DFT results

1. tetragonal lead monosulfide (space group I4/mmm): rev-vdW-DF2 unit cell volume (Z = 2) 105.9 Å³
2. triclinic AgBi2TaTe2O10 (space group P-1): HSE06 cell volume (Z = 2) 506.9 Å³